| crystal | symmetry | method | resistivity × MFP, worst axis [×10⁻¹⁶ Ω m²] |
|---|---|---|---|
| Mg$_2$Pd$_3$Si$_2$ | R3m, no. 160 | DFT-r2SCAN | 14.8 |
| BaRhPdAs$_2$ | I$\bar{4}$m2, no. 119 | DFT-r2SCAN | 31.4 |